Simulation summary

With rev-vdW-DF2, we obtain for BiI3-type FeCl<sub>3</sub> (remark: not the ground state) a unit-cell volume (hexagonal axes) of 544.9 Å³ and a number of formula units Z of 6.
With PBEsol, we obtain for tetragonal MnSrP (space group P4/nmm, tetragonal) a unit cell volume (Z = 2) of 128.9 Å³.
With r2SCAN+U, we obtain for Cs2MoO(P2O7) (space group Pba2) a volume of the unit cell (Z = 2) of 454.0 Å³.
With PBEsol, we obtain for rhombohedral RhCo<sub>4</sub>Ti<sub>3</sub> (space group R-3m, rhombohedral) a unit cell volume (hexagonal axes, Z = 3) of 294.6 Å³ and a volume per atom of 12.27 Å³.
Calculations on trigonal TlRbS (space group P3m1, trigonal) with LDA yield a unit cell volume of 93.88 Å³, a number of formula units Z of 1 and a volume per atom of 31.29 Å³.
With PBEsol, we obtain for orthorhombic SrBa<sub>2</sub>F<sub>6</sub> (space group Immm, orthorhombic) a volume of the unit cell (18 atoms) of 326.1 Å³ and a volume per atom of 18.12 Å³.
Calculations on orthorhombic Nb<sub>4</sub>CN<sub>3</sub> (space group Cmmm, orthorhombic) with MACE-MPA-0 (machine-learned potential) yield a cell volume V of 177.7 Å³, a number of formula units Z of 2 and a volume per atom of 11.11 Å³.
With r2SCAN+rVV10, we obtain for orthorhombic HfTa<sub>6</sub>C<sub>7</sub> (space group Immm, orthorhombic) a volume of the unit cell (28 atoms) of 313.8 Å³ and a volume per atom of 11.21 Å³.
Calculations on orthorhombic Zr<sub>3</sub>Mg (space group Fmmm, orthorhombic) with SevenNet-0 (machine-learned potential) yield a volume of the conventional unit cell (Z = 4) of 361.1 Å³.
With PBE, we obtain for trigonal Sb<sub>2</sub>AlNP<sub>2</sub> (space group P3m1, trigonal) a unit cell volume (6 atoms) of 143.1 Å³.
With r2SCAN, we obtain for monoclinic WSnSr<sub>2</sub>O<sub>6</sub> (space group P2<sub>1</sub>/c, monoclinic) a volume of the unit cell of 616.4 Å³ and a number of formula units Z of 4.
Calculations on tetragonal NaRbBr<sub>2</sub> (space group P4/nmm, tetragonal) with PET-MAD-S 1.6 (machine-learned potential) yield a unit-cell volume of 291.6 Å³ and a number of formula units Z of 2.
Calculations on Ta5V (space group P4/mmm) with MACE-MPA-0 (machine-learned potential) yield a unit cell volume (Z = 1) of 104.8 Å³.
Calculations on triclinic RuLaBa<sub>2</sub>O<sub>6</sub> (space group P-1, triclinic) with MACE-MPA-0 (machine-learned potential) yield a volume of the unit cell (Z = 1) of 161.2 Å³.
Calculations on hexagonal PdBi (space group P6<sub>3</sub>/mmc, hexagonal) with r2SCAN yield a unit cell volume of 90.84 Å³ and a number of formula units Z of 2.
Calculations on tetragonal Nb<sub>7</sub>BaO<sub>9</sub> (space group P4/mmm, tetragonal) with PBEsol yield a unit cell volume (Z = 1) of 215.4 Å³.
With WC, we obtain for halite (NaCl) a cell volume V (Z = 4) of 178.2 Å³.
With r2SCAN+D4, we obtain for C3N3Cl3 (space group C2/c) a unit-cell volume (Z = 4) of 614.5 Å³ and a volume per atom of 17.07 Å³.
Calculations on cubic Zr<sub>6</sub>GeSb (space group Pm-3, cubic) with LDA yield a cell volume V (8 atoms) of 161.2 Å³ and a volume per atom of 20.15 Å³.
Calculations on CrFe2Al (space group Fm-3m) with MACE-MPA-0 (machine-learned potential) yield a volume of the conventional unit cell (Z = 4) of 188.5 Å³.
With optB88-vdW, we obtain for hexagonal Cd<sub>2</sub>Zr (space group P6<sub>3</sub>/mmc, hexagonal) a unit cell volume of 252.0 Å³, a number of atoms in the cell of 12 and a volume per atom of 21.00 Å³.
Calculations on PtTe (space group R-3m) with rev-vdW-DF2 yield a volume of the unit cell (hexagonal axes) of 278.0 Å³, a number of atoms in the cell of 12 and a volume per atom of 23.17 Å³.
Calculations on K4ZnP2 (space group C222_1) with WC yield a unit cell volume of 857.5 Å³ and a number of formula units Z of 4.
Calculations on orthorhombic ordered InSb<sub>0.875</sub>As<sub>0.125</sub> (space group Fmm2, orthorhombic) with PET-OMat-S (machine-learned potential) yield a cell volume V of 2280 Å³ and a number of atoms in the cell of 64.